DFT results

| Compound | Case | Method | Remark | Formation energy (charge +3) [eV] | Formation energy (charge +2) [eV] | Formation energy (charge +1) [eV] | Formation energy (charge 0) [eV] | Formation energy (charge -1) [eV] |
|---|---|---|---|---|---|---|---|---|
| amorphous O-Nb (28.6 at.% Nb, balance O) | Cu at an interstitial site, site average, EF = Ev, relative to fcc Cu metal | DFT-r2SCAN | the same calculation in HSE06 failed its lab check; a learned potential made the glass | -4.28 | -3.62 | -1.83 | 1.25 | 4.42 |